First-principles data

With MACE-MPA-0 (machine-learned potential), we obtain for tetragonal CoAgAl₂ in No. 123 (remark: not the ground state) a unit cell volume (4 atoms) of 55.93 Å³.
Calculations on orthorhombic ScPdAg in No. 63 with PBEsol yield a unit cell volume of 204.1 Å³ and a number of formula units Z of 4.
Calculations on orthorhombic Ac₂MnO₅ in No. 62 with r2SCAN+rVV10 yield a unit cell volume (32 atoms) of 426.9 Å³.
Calculations on tetragonal CaZnGeS₄ in No. 82 with PET-OMat-S+D3(BJ) (machine-learned potential) yield a unit cell volume of 301.7 Å³ and a number of formula units Z of 2.
Calculations on tetragonal Ru₃Pt₂NiAl₂ in No. 123 with PET-OMat-S (machine-learned potential) yield a unit cell volume (8 atoms) of 110.1 Å³.
With r2SCAN+D3(BJ), we obtain for monoclinic antimony tritelluride in No. 12 a unit cell volume (10 atoms) of 327.8 Å³ and a volume per atom of 32.78 Å³.
Calculations on GaAl2P3 in P3m1 with r2SCAN+rVV10 yield a unit cell volume of 121.7 Å³, a number of atoms in the cell of 6 and a volume per atom of 20.29 Å³.
Calculations on triclinic Si₃CO₈ in No. 1 with PBEsol yield a unit cell volume of 168.8 Å³ and a number of atoms in the cell of 12.
Calculations on trigonal WCoAl in No. 151 with BLYP yield a unit cell volume of 126.7 Å³ and a number of formula units Z of 3.
Calculations on C15 PrPt₂ with PET-OMat (a learned potential that was trained on PBE), at its own relaxed structure and not DFT's yield a unit cell volume (Z = 8) of 479.8 Å³ and a volume per atom of 19.99 Å³.
With r2SCAN, we obtain for rock-salt yttrium monosulphide a unit cell volume (8 atoms) of 168.7 Å³.
With revPBE, we obtain for rock-salt ZrC in Fm-3m a unit cell volume (8 atoms) of 105.6 Å³ and a volume per atom of 13.20 Å³.
Calculations on V3Co2Ir in C2/m with PBEsol yield a unit cell volume of 144.5 Å³ and a number of atoms in the cell of 12.
Calculations on orthorhombic BaMg₂S₃ in No. 71 with PBEsol yield a unit cell volume (Z = 2) of 270.2 Å³ and a volume per atom of 22.51 Å³.
Calculations on monoclinic Sc₂Pd₂Ga₃Al in No. 8 with r2SCAN yield a unit cell volume of 269.9 Å³ and a number of formula units Z of 2.
Calculations on rhombohedral Ca₂PbSnTe₄ in No. 166 with HSE06 yield a unit cell volume (hexagonal axes) of 799.7 Å³ and a number of formula units Z of 3.
With r2SCAN, we obtain for YCo2Ga3 in P6/mmm a unit cell volume (18 atoms) of 278.5 Å³.
Calculations on MoRu in P-6m2 with MACE-MPA-0 (machine-learned potential) yield a unit cell volume (Z = 1) of 29.78 Å³.
With MACE-MPA-0 (machine-learned potential), we obtain for monoclinic CoRu in No. 10 a unit cell volume of 99.91 Å³ and a number of atoms in the cell of 8.
With LDA, we obtain for tetragonal Cu₂FeI₄ in No. 121 a unit cell volume of 383.5 Å³ and a number of atoms in the cell of 14.
With r2SCAN, we obtain for KOsBeH7 in P63mc a unit cell volume (20 atoms) of 223.0 Å³ and a volume per atom of 11.15 Å³.
With r2SCAN+rVV10, we obtain for tetragonal SrTeS₂ in No. 113 a unit cell volume (Z = 2) of 196.3 Å³.
With OFR2, we obtain for BeTe in F-43m a unit cell volume of 178.9 Å³ and a number of formula units Z of 4.
With r2SCAN+rVV10, we obtain for Pb3MgS4 in R-3m a unit cell volume (hexagonal axes) of 576.2 Å³ and a number of atoms in the cell of 24.